DFT results

V6IrSi in Pm-3 was studied in r2SCAN, where its mean Bader atomic volume of vanadium equals 10.8 Å3, its mean Bader atomic volume of iridium equals 22.2 Å3 and its mean Bader atomic volume of silicon equals 17.9 Å3.
Rb3ReO5 in P-1 was studied in r²SCAN0, where its average volume per atom equals 21.5 Å^3/atom.
Within r²SCAN+rVV10, Co3Ga2SnGe in C2/c (non-spin-polarized) (remark: doubtful: it includes the strain energy of another functional's geometry) is found to have an E − E(FM start) of 64.75 meV per Co atom.
Within r2SCAN, ErPdAl in P-62m is found to have an abs. cross section per particle volume (small sphere in water, 400–700 nm) of 19 μm²/μm³ and an abs. cross section per particle volume (small sphere in water, 700–1350 nm) of 6.9 μm²/μm³.
Within r2SCAN, KYC8O8 in P4/mcc is found to have an elastic stiffness constant C11 of 70.7 GPa, an elastic stiffness constant C12 of 17.2 GPa, an elastic stiffness constant C13 of 42.3 GPa, an elastic stiffness constant C33 of 144 GPa, an elastic stiffness constant C44 of 43.6 GPa and an elastic stiffness constant C66 of 23.5 GPa.
NdInO3 in Pnma was studied in HSE06 (remark: 4f moments left out), where its total magnetic moment per atom equals 0.00 μ_B/atom.
MnScInS3 in Cmcm was studied in r²SCAN and HSE06 (remark: has imaginary modes), where its ion-clamped dielectric constant equals 7.96, its n equals 2.82, its Δn equals 0.037, its sub-bandgap reflectance equals 0.227, its electronic contribution to the polarizability equals 22.1 Å³ per formula unit and its frequency of the highest polar LO mode equals 384 1/cm.
Within r2SCAN, the TiC/In2AsP(110) interface is found to have an interface energy of 0.80 J m-2.
Within r²SCAN+rVV10, monolayer Sb2Te3 on PdTe2 is found to have a rigid work of separation of 0.309 J m-2, a height of the monolayer above the substrate surface of 3.25 Å, a WF of the contact of 4.80 eV and an E_vac(with sheet) − E_vac(without sheet) of -0.250 eV.
Ni3Ge2 in Cmcm was studied in r2SCAN, where its elastic stiffness constant C11 equals 175 GPa, its elastic stiffness constant C12 equals 139 GPa, its elastic stiffness constant C13 equals 156 GPa, its elastic stiffness constant C22 equals 229 GPa, its elastic stiffness constant C23 equals 123 GPa and its elastic stiffness constant C33 equals 293 GPa.
Within HSE06, Mg on Y's site in Y4GeO8 in Pnma (site 8d at 0.1 0.01 0.53) is found to have an E(2+/+) - E_VBM of 0.90 eV, an E_CBM - E(2+/+) of 4.11 eV, an E(+/−) - E_VBM of 1.38 eV and an E_CBM - E(+/−) of 3.62 eV.
Within r2SCAN, Fe2MoAl in Fm-3m is found to have a mean Bader atomic volume of iron of 14.3 Å3, a mean Bader atomic volume of molybdenum of 15.8 Å3 and a mean Bader atomic volume of aluminum of 7.5 Å3.
Li6Bi2SC4O16 in Fd-3 was studied in MACE-MPA-0 (machine-learned potential), where its average volume per atom equals 11.4 Å^3/atom.
Within PBEsol, InGa2P2As in I-4m2 is found to have a harmonic average of the effective mass of holes over crystal directions of 0.128 m0, a shear modulus (VRH average) of 41.53 GPa, an E_Hill of 104.7 GPa, an elastic constant C11 of 135.3 GPa and an elastic constant C12 of 27.81 GPa.
Fe3Pt2 in P4/mmm was studied in r²SCAN + SOC, where its magnetocrystalline anisotropy energy per unit volume equals 5.58 MJ/m³, its anisotropy energy E_ani equals 0.78 meV per magnetic atom, its anisotropy field equals 8.2 T, its dimensionless magnetic hardness (κ) equals 1.55, its upper limit of the energy product equals 582 kJ/m³ and its spin magnetisation equals 1.71 T.
Within LDA, CdI2-type VI2 in P-3m1 (+3% uniaxial strain along [1-100]) is found to have a total magnetic moment per atom of 1.00 μ_B/atom.
Within r²SCAN+U, LaMnGeO5 in P-1 is found to have an unsigned quadrupole coupling constant (QCC) of Ge of 18.8 MHz and a highest pure quadrupole resonance frequency of germanium of 2.91 MHz.
Within r²SCAN+SOC, ScZrSnC in P-6m2 is found to have an average volume per atom of 18.1 Å^3/atom.
SrCaY4O8 in F-43m ((001)-plane biaxial strain: -2.4%) was studied in PBEsol, where its calculated energy band gap equals 4.03 eV.
KCo2P2 in I4/mmm was studied in r2SCAN, where its softest optical mode frequency at q = 0 (negative if unstable) equals 115.6 1/cm.
Within HSE06, KCu2Br2Cl in Cmcm is found to have a calculated lowest direct bandgap of 3.54 eV and a calculated E_gap with SO coupling of 3.52 eV.
CaLa2Zn8 in Immm was studied in r2SCAN, where its Ca 3d partial density of states at the Fermi level per eV per Ca atom equals 0.66, its La 5d partial density of states at the Fermi level per eV per La atom equals 1.20, its La 4f partial density of states at the Fermi level per eV per La atom equals 0.13 and its Zn 3d partial density of states at the Fermi level per eV per Zn atom equals 0.008.
SrPdAl in Pbcm was studied in r2SCAN, where its 450 nm reflectance equals 55 %, its 550 nm reflectance equals 60 %, its 633 nm reflectance equals 60 % and its 650 nm reflectance equals 60 %.
Within r2SCAN, ScHfGa3 in Cmcm is found to have a N(EF) of 0.40 per eV per atom.
Ag2GeTe3 in Cmc21 (-3% biaxial strain in the (100) plane) was studied in r2SCAN, where its energy relative to the unstrained structure equals 11.42 meV/atom and its direction-averaged in-plane stress σip (positive for tension) equals -1.868 GPa.
KInW2O8 in P-3m1 was studied in PBEsol, where its bulk modulus K equals 32 GPa.
Within the RPA on formation and cohesion (on r²SCAN's orbitals), Sr3C4Te in C2/m is found to have a RPA-calculated E_form of -0.66 eV/atom and an E_coh (RPA) of 5.07 eV/atom.
The H_i defect in LaAgOS in P4/nmm (growth conditions giving the lowest defect formation energy) was studied in r²SCAN with HSE06 band edges (remark: The perfect crystal gains by a distortion that a defect or a carrier set off in another calculation, so it is probably unstable at 0 K, and these numbers are for the undistorted form), where its defect formation energy E^f for a mid-gap Fermi level equals 1.18 eV.
Cd2SeTe in P-4m2 (uniaxially strained by -0.75% along [001]) was studied in LDA, where its average volume per atom equals 29.7 Å^3/atom.
ZnMnSnO4 in P4_122 was studied in r2SCAN, where its mass per unit volume equals 5.99 g/cm3, its E_hull (compound itself excluded from the hull) equals 27 meV/atom and its E_coh equals 4.54 eV/atom.
Within r2SCAN, Ho3Os in Pnma is found to have a shear modulus μ of 32.8 GPa, a Young's modulus of 85.2 GPa, a transverse contraction ratio of 0.30, a mass per unit volume of 11 g/cm3, a bulk modulus (K) of 70.9 GPa and a Ranganathan–Ostoja-Starzewski anisotropy index of 0.26.
CaCoB in P4/nmm was studied in r²SCAN+rVV10, where its average Bader charge of Ca equals 1.25 e, its average Bader charge of Co equals -0.20 e and its average Bader charge of B equals -1.06 e.